DFT results

With r2SCAN+rVV10, we obtain for trigonal LiLa3Y3Al3Se14 [No. 143] a magnetic moment per atom of 0.00 μ_B/atom.

With r2SCAN + spin-orbit coupling, we obtain for tetragonal NbCoAl2 [No. 123] an orbital moment μL of Co for spins parallel to the c axis of 0.019 Bohr magnetons.